When Rb$_3$K$_3$PbBr$_8$ in R$\bar{3}$m is calculated with r2SCAN+rVV10, the mean electron mass is 0.93 m_e.

We ran r2SCAN and r2SCAN+rVV10 on NiS6F2 in C2/m and found that its static permittivity is 6.